Calculated properties

According to r2SCAN+U, Ba2Cu2VF12 (P-1) has an elastic tensor component C11 of 82.9 GPa, an elastic tensor component C12 of 45.6 GPa, an elastic tensor component C13 of 48.1 GPa, an elastic tensor component C22 of 83.0 GPa, an elastic tensor component C23 of 41.3 GPa and an elastic tensor component C33 of 82.8 GPa.
According to HSE, interstitial O in BaAl4O7 (Pnma) (remark: further charges may be stable) has a transition level ε(+1/0) measured from the VBM of 1.09 eV, a transition level ε(+1/0) measured down from the CBM of 4.95 eV, a transition level ε(0/-2) measured from the VBM of 2.71 eV and a transition level ε(0/-2) measured down from the CBM of 3.32 eV.
At the rSCAN level, MgCdZn3Te5 (Imm2) shows a hole eff. mass (directional harmonic avg.) of 0.309 m₀.
According to HSE06+SOC, holes in Rb2Si4O9 (P63/m) has a maximum power factor divided by relaxation time at room temperature of 15 ×10¹⁰ W/(m K² s), a maximum power factor divided by relaxation time at 600 K of 28 ×10¹⁰ W/(m K² s) and a maximum power factor divided by relaxation time at 900 K of 31 ×10¹⁰ W/(m K² s).